First-principles data

DFT-LDA gives cubic SrZrO3 in Pm-3m a conventional cell volume of 69.09 Å³ and a number of formula units Z of 1.
hybrid DFT (HSE06) gives Ba2LiAuO4 in P4/mmm, #123 a conventional cell volume (Z = 1) of 127.2 Å³.
MACE-MPA-0 (machine-learned potential) predicts that LaCu3Ni2 in P6/mmm, #191 has a conventional cell volume (6 atoms) of 91.94 Å³.
r2SCAN+rVV10 gives Cu2Te in C2/m a conventional cell volume of 224.8 Å³ and a number of atoms in the cell of 12.
DFT (PBEsol) predicts that TaGe in P213, #198 has a conventional cell volume (8 atoms) of 131.4 Å³.
DFT (PBEsol) predicts that ordered Ge0.5Si0.5O2 in P21, #4 has a conventional cell volume of 187.6 Å³, a number of atoms in the cell of 12 and a volume per atom of 15.63 Å³.
hybrid DFT (HSE06) gives γ′-TiNi3 a conventional cell volume of 45.33 Å³ and a number of formula units Z of 1.
DFT (r2SCAN) gives SnSe2 in I-42d a conventional cell volume of 389.1 Å³ and a number of formula units Z of 4.
PET-OMAD-S (machine-learned potential) gives Si3As4 in P-43m, #215 a conventional cell volume of 147.9 Å³ and a number of atoms in the cell of 7.
optPBE-vdW gives Nb7Au in P4/mmm, #123 a conventional cell volume of 145.0 Å³ and a number of atoms in the cell of 8.
hybrid DFT (HSE06) predicts that Pd7AgCuSn3 in Imm2 has a conventional cell volume of 385.9 Å³ and a number of atoms in the cell of 24.
r2SCAN+rVV10 predicts that Dy6MgSc2HfS14 in P2/m has a conventional cell volume of 545.8 Å³, a number of atoms in the cell of 24 and a volume per atom of 22.74 Å³.
DFT (r2SCAN) predicts that LiNi2Al in Fm-3m, #225 has a conventional cell volume (16 atoms) of 178.2 Å³.
DFT (r2SCAN) gives Hg4F9 in R-3m, #166 a conventional cell volume (hexagonal axes) of 542.5 Å³, a number of atoms in the cell of 39 and a volume per atom of 13.91 Å³.
r2SCAN+rVV10 predicts that Zr3GeP in Cmcm has a conventional cell volume (Z = 4) of 398.6 Å³.
PBE+U predicts that EuZn3Sn8 in I41/amd has a conventional cell volume (Z = 4) of 1296 Å³ and a volume per atom of 27.01 Å³.
MACE-MPA-0 (machine-learned potential) predicts that PtCu in P63/mmc, #194 has a conventional cell volume (4 atoms) of 55.94 Å³ and a volume per atom of 13.99 Å³.
MACE-MPA-0+D3(BJ) (machine-learned potential) gives Mg3H4O5 in P-3m1, #164 a conventional cell volume (Z = 1) of 99.56 Å³.
DFT (r2SCAN) predicts that ScNi4In in F-43m, #216 has a conventional cell volume (Z = 4) of 318.7 Å³.
vdW-DF3-opt1 gives K3Au2I in P4/mmm a conventional cell volume of 188.2 Å³ and a number of atoms in the cell of 6.
AM05 gives CuCAsS in R3m, #160 a conventional cell volume (hexagonal axes, 12 atoms) of 242.7 Å³ and a volume per atom of 20.22 Å³.
vdW-DF-cx gives HfZr2Ta2N5 in R-3m a conventional cell volume (hexagonal axes, Z = 3) of 338.1 Å³.
hybrid DFT (HSE06) predicts that HfFeNiSi2 in I-4m2, #119 has a conventional cell volume (Z = 2) of 132.0 Å³ and a volume per atom of 13.20 Å³.
rVV10 gives MoReSe4 in Pmmn, #59 a conventional cell volume of 254.1 Å³ and a number of atoms in the cell of 12.
r2SCAN+rVV10 gives KGaGeSe3 in Cmcm, #63 a conventional cell volume (24 atoms) of 626.4 Å³.
PET-OMat-S (machine-learned potential) predicts that AgCoSn in I4/mmm, #139 has a conventional cell volume (12 atoms) of 206.5 Å³.
PET-OMat-S (machine-learned potential) gives PbSn3Se4 in Cmmm, #65 a conventional cell volume of 453.7 Å³ and a number of formula units Z of 2.
DFT (r2SCAN) gives BaPtGe2 in Cmcm a conventional cell volume (16 atoms) of 374.1 Å³.
DFT (PBE) gives altaite (PbTe) a conventional cell volume (Z = 4) of 283.2 Å³.
DFT (r2SCAN) gives BaPd3Si5 in Amm2, #38 a conventional cell volume of 338.9 Å³ and a number of atoms in the cell of 18.
DFT (PBEsol) gives Bi2Au2Sn in P3m1, #156 (remark: doubtful: it relaxed to a cell whose proportions differ from the given one's by over 8%) a conventional cell volume (Z = 1) of 129.2 Å³.
DFT (r2SCAN) gives CuCd2Mn3O8 in P-1, #2 a conventional cell volume of 162.4 Å³ and a number of formula units Z of 1.